At the DFT (LDA) level, Ti2N2O [Cmc21] shows a calculated smallest direct gap of 2.074 eV. In experiments on ZrBeSi (filled NiAs type, P63/mmc), the density is 4.95 g/cm³ (X-ray diffraction). According to DFT (PBE), ZrBeSi [P-6m2] has a density of 4.87 g/cm³, an energy above competing phases of -96 meV/atom, a cohesive energy of 5.58 eV/atom and a states at Fermi level of 0.11 per eV per atom. According to GW (G₀W₀@r2SCAN), Na3SbS4 [I-43m] has a calculated band gap of 3.83 eV. At the DFT (PBEsol) level, tetragonal ordered Sn0.5Si0.5O2 [I41md] shows a mean electron mass of 0.28 m_e. According to DFT (r2SCAN), AgMnSeI [Cc] has a calculated band gap of 2.14 eV. According to DFT (r2SCAN), trigonal Ba2NiC2 [P-3m1] has a density of 5.20 g/cm³, a cohesive energy of 4.93 eV/atom and a states at Fermi level of 0.46 per eV per atom. At the r2SCAN, for the best-conducting or the mean polarisation level, cubic Li2NiGa [F-43m] shows an energy of the lowest plasmon for the best-conducting or the mean polarisation of 4.41 eV. At the DFT (r2SCAN) level, hexagonal NaZn4Sb3 [P63/mmc] shows a density of 5.41 g/cm³, an energy above competing phases of 37 meV/atom, a cohesive energy of 1.99 eV/atom and a states at Fermi level of 0.12 per eV per atom. According to r2SCAN+rVV10, rhombohedral Ba3NiIr [R3m] has a volume of 38.7 Å³/atom. According to r2SCAN+U, monoclinic TlVF4 [P21/m] has a density of 5.74 g/cm³ and an energy above competing phases of 14 meV/atom. At the DFT (PBEsol) level, CsCl-type MgRh [Pm-3m] shows a density of states within about 0.2 eV of the Fermi level of 0.622 states/eV per atom, a mean Fermi velocity of 6.001 10⁵ m/s, a Drude plasma energy (mean over directions) of 6.992 eV and a resistivity times mean free path, ρλ (mean over directions) of 7.743 10⁻¹⁶ Ω m². As measured, CuAlSiTe4 (tetragonal) has a density of 4.86 g/cm³ (calculated from X-ray cell). At the r2SCAN+rVV10 level, tetragonal CuAlSiTe4 [I-4] shows a density of 5.24 g/cm³, an energy above competing phases of 21 meV/atom and a cohesive energy of 3.49 eV/atom.